Calculated properties

We ran DFT-r2SCAN on the orthorhombic InCuTi(010) surface (Cmcm, #63) (outermost layer TiIn, subsurface Cu) and found that its work function is 4.06 eV.
We ran DFT-r2SCAN on the rock-salt ThC(110) surface (outermost layer ThC, subsurface ThC) and found that its work function is 2.26 eV.
We ran DFT-r2SCAN on the AlTi3C2 MAX phase(0001) surface (outermost layer Al, subsurface Ti) and found that its work function is 4.33 eV.
When the cubic GaPtV6(100) surface (Pm-3, #200) (outermost layer V2Ga, subsurface V) is calculated with DFT-r2SCAN, the work function is 4.42 eV.
We ran DFT-r2SCAN on the trigonal Ga2Au2AgCa(10-10) surface (P-3m1, #164) (outermost layer AuGa, subsurface AuGa) and found that its work function is 4.47 eV.
We ran DFT-r2SCAN on the monoclinic Pt4Mg7Ca3(20-3) surface (C2/m, #12) and found that its work function is 3.06 eV.
When the tetragonal IrCa4(101) surface (I41/amd, #141) (outermost layer Ca, subsurface Ca and 2 Ca) is calculated with DFT-r2SCAN, the work function is 2.76 eV.
We ran DFT-PBEsol on the tetragonal Sn2Pd2Y(100) surface (P4/nmm, #129) (4.4 Å thick film) and found that its work function is 4.01 eV.
When the cubic Ni16Nb6Si7(111) surface (Fm-3m, #225) (outermost layer 3 Ni, subsurface Ni2Si4) is calculated with DFT-r2SCAN, the work function is 4.58 eV.
When the tetragonal RuMnV2(102) surface (P4/mmm, #123) (outermost layer RuMnV2, subsurface RuMnV2) is calculated with DFT-r2SCAN, the work function is 4.61 eV.
When the (31-1) surface of Zr2Nb2C3 (C2/m) is calculated with DFT-r2SCAN, the work function is 3.77 eV.
We ran DFT-r2SCAN on the cubic GaRhFeTi(110) surface (F-43m, #216) (outermost layer GaRhFeTi, subsurface GaRhFeTi) and found that its work function is 4.60 eV.
We ran DFT-r2SCAN on the monoclinic CuTi2Si2(31-1) surface (C2/m, #12) and found that its work function is 4.40 eV.
We ran r²SCAN+SOC on the monoclinic Al2PdPt8(001) surface (C2/m, #12) (5.9 Å thick film) and found that its work function is 4.99 eV.
We ran DFT-PBEsol on a slab cut parallel to the (11-20) plane of CoFeMn2 (about 7 Å thick, with titanium in place of the outermost manganese) (remark: doubtful) and found that its work function is 3.80 eV.
We ran DFT-r2SCAN on the tetragonal RhBaN(001) surface (P42/mmc, #131) (outermost layer half a layer of Ba, subsurface RhN) and found that its work function is 1.35 eV.